Computed values

Compound; Symmetry; Case; Functional; Remark; Result
InSnSe3; P-1; electrons; HSE06 + spin-orbit coupling; -; "Seebeck coefficient at 300 K (doping 1e+18 per cm³) 3 μV/K; Seebeck coefficient at 300 K (doping 1e+19 per cm³) 3 μV/K; Seebeck coefficient at 300 K (doping 1e+20 per cm³) 3 μV/K; Seebeck coefficient at 300 K (doping 1e+21 per cm³) -2 μV/K"
Hf2N2S; P-3m1; holes; r2SCAN + spin-orbit coupling; -; "Seebeck coefficient at 300 K (doping 1e+18 per cm³) 396 μV/K; Seebeck coefficient at 300 K (doping 1e+19 per cm³) 207 μV/K; Seebeck coefficient at 300 K (doping 1e+20 per cm³) 71 μV/K"
CsCa(N₃)₃·H₂O; #2; positive charge carriers (holes); HSE06 + spin-orbit coupling; The holes are so heavy that they may hop rather than move in bands, which the calculation assumes; "Seebeck coefficient at 300 K (doping 1e+18 per cm³) 701 μV/K; Seebeck coefficient at 300 K (doping 1e+19 per cm³) 503 μV/K; Seebeck coefficient at 300 K (doping 1e+20 per cm³) 305 μV/K; Seebeck coefficient at 300 K (doping 1e+21 per cm³) 112 μV/K"
Hf(CN₂)₂; #60; positive charge carriers (holes); HSE06 + spin-orbit coupling; -; "Seebeck coefficient at 300 K (doping 1e+18 per cm³) 559 μV/K; Seebeck coefficient at 300 K (doping 1e+19 per cm³) 362 μV/K; Seebeck coefficient at 300 K (doping 1e+20 per cm³) 179 μV/K; Seebeck coefficient at 300 K (doping 1e+21 per cm³) 64 μV/K"
2H delafossite AgAlO₂; -; conduction electrons; HSE06 + spin-orbit coupling; -; "Seebeck coefficient at 300 K (doping 1e+18 per cm³) -438 μV/K; Seebeck coefficient at 300 K (doping 1e+19 per cm³) -245 μV/K; Seebeck coefficient at 300 K (doping 1e+20 per cm³) -90 μV/K"
CsAlSiO4; Pna21; holes; HSE06 + spin-orbit coupling; -; "Seebeck coefficient at 300 K (doping 1e+18 per cm³) 727 μV/K; Seebeck coefficient at 300 K (doping 1e+19 per cm³) 529 μV/K; Seebeck coefficient at 300 K (doping 1e+20 per cm³) 335 μV/K; Seebeck coefficient at 300 K (doping 1e+21 per cm³) 158 μV/K"
CaTiF₆; #225; conduction electrons; HSE06 + spin-orbit coupling; The electrons are so heavy that they may hop rather than move in bands, which the calculation assumes; "Seebeck coefficient at 300 K (doping 1e+18 per cm³) -831 μV/K; Seebeck coefficient at 300 K (doping 1e+19 per cm³) -633 μV/K; Seebeck coefficient at 300 K (doping 1e+20 per cm³) -434 μV/K; Seebeck coefficient at 300 K (doping 1e+21 per cm³) -236 μV/K"
2H-WS₂; #194; conduction electrons; HSE06 + spin-orbit coupling; -; "Seebeck coefficient at 300 K (doping 1e+18 per cm³) -576 μV/K; Seebeck coefficient at 300 K (doping 1e+19 per cm³) -379 μV/K; Seebeck coefficient at 300 K (doping 1e+20 per cm³) -198 μV/K; Seebeck coefficient at 300 K (doping 1e+21 per cm³) -76 μV/K"
CdZn₃O₄; #156; conduction electrons; HSE06 + spin-orbit coupling; -; "Seebeck coefficient at 300 K (doping 1e+18 per cm³) -310 μV/K; Seebeck coefficient at 300 K (doping 1e+19 per cm³) -134 μV/K; Seebeck coefficient at 300 K (doping 1e+20 per cm³) -36 μV/K"
Nb₂NiRuSn₂; #122; positive charge carriers (holes); r2SCAN + spin-orbit coupling; The undoped crystal's own electrons and holes change the coefficient by 10 μV/K or more up to 10¹⁹ per cm³ at 600 K and up to 10²⁰ at 900 K, and the second set's often at heavier doping and lower temperature too. Those values, of which some even have their sign reversed, hang on the gap, and on giving electrons and holes the same relaxation time. HSE06 gives these bands a gap of 0.58 eV; "Seebeck coefficient at 300 K (doping 1e+18 per cm³) 406 μV/K; Seebeck coefficient at 300 K (doping 1e+19 per cm³) 217 μV/K; Seebeck coefficient at 300 K (doping 1e+20 per cm³) 80 μV/K; Seebeck coefficient at 300 K (doping 1e+21 per cm³) 100 μV/K"
MgGeF6; R-3; electrons; r2SCAN + spin-orbit coupling; -; "Seebeck coefficient at 300 K (doping 1e+18 per cm³) -438 μV/K; Seebeck coefficient at 300 K (doping 1e+19 per cm³) -245 μV/K; Seebeck coefficient at 300 K (doping 1e+20 per cm³) -87 μV/K"
C15 CuBe₂; -; positive charge carriers (holes); r2SCAN + spin-orbit coupling; The undoped crystal's own electrons and holes change the coefficient by 10 μV/K or more up to 10²¹ per cm³ at 300 K, up to 10²¹ at 600 K and up to 10²¹ at 900 K, and the second set's often at heavier doping and lower temperature too. Those values, of which some even have their sign reversed, hang on the overlap, and on giving electrons and holes the same relaxation time. r2SCAN can close a real gap; "Seebeck coefficient at 300 K (doping 1e+18 per cm³) 0 μV/K; Seebeck coefficient at 300 K (doping 1e+19 per cm³) 0 μV/K; Seebeck coefficient at 300 K (doping 1e+20 per cm³) 0 μV/K; Seebeck coefficient at 300 K (doping 1e+21 per cm³) 0 μV/K"